First-principles data

At the r²SCAN level, Ca6O5F (C2/m) shows an elastic modulus c11 of 197 GPa, an elastic modulus c12 of 54.1 GPa, an elastic modulus c13 of 58.7 GPa, an elastic modulus c22 of 199 GPa, an elastic modulus c23 of 59.3 GPa and an elastic modulus c33 of 194 GPa.

According to r²SCAN, Sc4Mn2Zn3C3 (C2/c, No. 15) has a calculated band gap of 0.00 eV.

According to r²SCAN, FeNi8 (I4/mmm, No. 139) has a heat of formation of -0.06 eV atom⁻¹.

At the r2SCAN + spin-orbit coupling level, holes in SrYGa3O7 (Cmm2, No. 35) shows a peak relaxation-time-normalized power factor at 300 K of 11 ×10¹⁰ W/(m K² s), a peak relaxation-time-normalized power factor at 600 K of 13 ×10¹⁰ W/(m K² s) and a peak relaxation-time-normalized power factor at 900 K of 13 ×10¹⁰ W/(m K² s).

According to r2SCAN+U, CrF3 (Pnma, No. 62) has a Néel temperature of 32 K, a mean-field transition temperature TMF of 43 K, a Curie–Weiss temperature of -37 K, a width of the magnon spectrum of 7.8 meV and a max. magnon speed of 2.6 km/s. Measurements on CrF3 (VF3 type, R-3c) find a Néel temperature of 69.8 K (canted antiferromagnet). Measurements on CrF3 (rhombohedral, R-3c) find a Curie-Weiss temperature of -125 K.

At the r2SCAN+rVV10 level, tetragonal NdOBr(001) on cubic BaSnO3(100) shows a work of separation of 0.458 J/m2, a minimum distance across the interface d_min of 2.91 angstrom and a potential step due to the interface dipole of -1.14 eV.

At the r²SCAN level, HgCd4O5 (C2/m, No. 12) shows a mean atomic volume of 13.3 Å³ per atom.

At the r²SCAN level, Lu2Ni2Al (Immm) shows a reflectance (λ = 450 nm) of 50 %, a reflectance (λ = 550 nm) of 53 %, a reflectance (λ = 633 nm) of 56 % and a reflectance (λ = 650 nm) of 57 %.

At the r2SCAN with HSE06 band edges level, VSi2 on Si(001), with segregated Pt (remark: this method failed its lab check) shows a barrier height ΦBn of 0.70 eV and a barrier height ΦBp of 0.42 eV.

At the GGA-PBEsol level, TiWGe2Si2 (F222, No. 22) shows a calculated band gap of 0.00 eV.

At the Boltzmann equation in r2SCAN, with Te's mass set to 55.5 level, Cu3SbTe4 (I-42m, No. 121) (temperature: 300, mass of: Te, mass: 55.5) shows an average phonon linewidth-to-frequency ratio at 300 K from the r2SCAN Boltzmann transport equation with the mass of one element modified of 2.77 %, a relative coherence contribution to the lattice thermal conductivity at 300 K (BTE, r2SCAN, one element's mass changed) of 1.73 %, a relative weight of four-phonon processes in the scattering of heat-conducting phonons at 300 K after changing the mass of one atomic species (r2SCAN Boltzmann transport) of 17.6 % and a κ-weighted median phonon MFP at 300 K with mass substitution on one element (Boltzmann transport, r2SCAN meta-GGA) of 131.5 nm.

At the r2SCAN+U level, NaNiF3 (Pnma) shows a Ni 3d orbital occupancy per atom of 8.1, an occupied Ni 3d band centre relative to the VBM of -1.58 eV, a F 2p orbital occupancy per atom of 5.8 and an occupied F 2p band centre relative to the VBM of -2.85 eV.